DFT results

formula; symmetry; system; functional; remark; surface ionization energy [eV]
GaB4As5; I-4; (120) surface; DFT (r2SCAN); -; 5.27
YCu7O12; Im-3; (110) surface, ending in half a plane of O over O, from the bulk band edges; DFT (r2SCAN); -; 6.22
RhKSe2 (11-20) surface; R3m; 5.7 Å film; DFT (r2SCAN); -; 3.61
MoY2O6 (110) surface; P42/mnm; outermost layer O, subsurface 2 O, from the bulk band edges; DFT (r2SCAN); -; 6.86
Ba2GeNAs; P21/m; (010) surface, 8.4 Å film; optPBE-vdW; -; 3.17
Cu2BeSnSe4; I-4; (110) surface, ending in half a plane of Se over Se and CuSn, from the bulk band edges; hybrid DFT (HSE06); -; 5.64
CrY6Ge2S14 (011) surface; P1; outermost layer S, subsurface S and Y, from the bulk band edges; hybrid DFT (HSE06); -; 5.17
NiRb2As2 (100) surface; Cmcm; 6.8 Å film; HISS; -; 2.56
ordered Hf0.5Zr0.25Ti0.25Se2; C2/m; 2D sheet, 3 layers; r2SCAN+D3(BJ); -; 5.78
V5Cs2O13 (110) surface; I4mm; outermost layer O, subsurface O, a half layer of Cs, V and 2 O, from the bulk band edges; hybrid DFT (HSE06); -; 6.70
Zn2MgS2Se (100) surface; Imm2; 11.7 Å film; DFT (LDA); -; 6.14
AlGa3Sc2N6 (010) surface; Cmmm; 19.2 Å film; DFT (PBEsol); -; 3.81
TaYN2O (100) surface; Pnma; 8.5 Å film; HISS+SOC; -; 6.32
C13H14Cl2N2Zn; P21/m; (001) surface, ending in 2 H over 2 H and H2Cl, from the bulk band edges; hybrid DFT (HSE06); -; 7.00
CuTbS2 (001) surface; P21/c; outermost layer a half layer of S, subsurface Cu, from the bulk band edges; hybrid DFT (HSE06); 4f levels left out; 5.94
Ca3As2O6 (10-11) surface; R-3; -; DFT (r2SCAN); -; 5.57
LiBSe2 (110) surface; I-42d; -; DFT (r2SCAN); -; 5.55
AgZn2InS4; I-42m; (101) surface, ending in half a plane of Ag over S, from the bulk band edges; hybrid DFT (HSE06); -; 6.45
ordered AgTe0.5S1.5 (110) surface; Cmc21; outermost layer 2 S, subsurface Ag, from the bulk band edges; hybrid DFT (HSE06); -; 5.91
monoclinic MnSb2S4 (001) surface; -; outermost layer S, subsurface Sb, from the bulk band edges; r2SCAN+rVV10; -; 4.82
Ga4AsP3; P-43m; (100) surface, ending in half a plane of Ga over AsP, from the bulk band edges; hybrid DFT (HSE06); -; 5.13
Al4Ba3O9 (010) surface; P-1; outermost layer Ba, subsurface O, from the bulk band edges; DFT (r2SCAN); -; 4.38
BiMnO5As (001) surface; P-1; outermost layer a half layer of O, subsurface Mn, from the bulk band edges; hybrid DFT (HSE06); -; 6.72
AlFeZnO4 (001) surface; Imma; outermost layer a half layer of Al2O4, subsurface Zn, from the bulk band edges; hybrid DFT (HSE06); -; 9.13
RuGaO4 (11-1) surface; P21/c; outermost layer O, subsurface GaRuO2, from the bulk band edges; DFT (r2SCAN); -; 6.90
Mg2B24C (100) surface; P-4n2; outermost layer 2 B, subsurface 2 B and B, from the bulk band edges; hybrid DFT (HSE06); -; 6.12
Ca3P2O8 (001) surface; P-1; -; DFT (r2SCAN); -; 7.03
ZnGa4As4S; R3m; (11-20) surface; DFT (r2SCAN); -; 5.28
AlIr2ReY4CaH24 (11-20) surface; R3m; -; DFT (r2SCAN); -; 4.41
Sr7Hf(BO3)6; R-3; (10-11) surface, ending in Sr over O, from the bulk band edges; hybrid DFT (HSE06); -; 5.73
Cs5F4Cl (100) surface; C2/m; 12.5 Å film; DFT (LDA); -; 4.61
alpha-PbO2-type ZnF2 (010) surface; -; outermost layer 2 F, subsurface Zn, from the bulk band edges; hybrid DFT (HSE06); -; 9.70